Simulation summary

C4H3CuI2N2 in P21/c by r²SCAN+rVV10 -> H 1s PDOS per atom integrated over occupied states 0.6, occupied H 1s band centre relative to the VBM -7.34 eV, I 5p PDOS per atom integrated over occupied states 5.2, occupied I 5p band centre relative to the VBM -2.57 eV
cubic AgCl(110)/cubic K2SiF6(110) junction by r²SCAN+rVV10 -> work per unit area to separate the interface into two free surfaces 0.40 J/m^2, minimum distance across the interface d_min 2.86 Å, potential step due to the interface dipole 1.15 eV
Cr2NiPt6 in Fmmm, orthorhombic by r²SCAN -> density of states at the Fermi level with spin-orbit coupling 0.70 per eV per atom, cohesive energy E_c including the spin-orbit interaction 5.01 eV per atom
Ce2AsBr2 in P-3m1, trigonal by r²SCAN+rVV10 -> shortest Ce–As distance 2.97 Å, shortest Ce–Br distance 3.05 Å
ordered In0.5Ga0.5O in Ima2, orthorhombic by r²SCAN -> calculated minimum direct band gap 1.16 eV
K2BeSe2 in Ibam by r²SCAN+rVV10 shifted to the HSE06 gap -> n (E ∥ a, λ = 589 nm) 2.06, refractive index for 589 nm light polarised parallel to the b-axis 2.07, refractive index along the c axis at 589 nm 2.13
Ga1.25Y0.75Se3 in Cc, random alloy by HSE (remark: The cell didn't keep the structure that is given, since its atoms moved up to 2.6 Å from their sites, so its values are those of a distorted form) -> calculated E_gap with SO coupling 1.93 eV
Ca2FePt3Si4 in P-4m2 by r²SCAN -> G 46.2 GPa, elastic modulus (E) 123 GPa, Poisson ratio (ν) 0.34, density 8.10 g/cm3, K 126 GPa, universal anisotropy 0.41
BaTiS3 in Cc, monoclinic by r²SCAN -> Ba 5p PDOS per atom integrated over occupied states 6.0, occupied Ba 5p band centre relative to the VBM -12.62 eV, Ti 3d PDOS per atom integrated over occupied states 2.7, S 3p PDOS per atom integrated over occupied states 4.9, occupied S 3p band centre relative to the VBM -2.30 eV
Na3Mn(BO3)(PO4) in P21/m, monoclinic by r²SCAN+U -> shortest B–O distance 1.33 Å, shortest P–O distance 1.53 Å, shortest Mn–O distance 1.92 Å, shortest Na–O distance 2.29 Å
BaPdO3 in P63mc by r²SCAN -> highest infrared-active longitudinal optical mode frequency 618 1/cm
RbRaNbS4 in P21/m, monoclinic by r²SCAN+rVV10 -> m_e* (DOS) 1.8 m₀, electron effective density of states (Nc) at 300 K 5.8e+19 cm⁻³, energy separation to the next conduction band 0.25 eV, hole effective mass m_h* 1.9 m₀, m*_DOS,h 4.1 m₀, effective density of states for holes at T = 300 K 2.1e+20 cm⁻³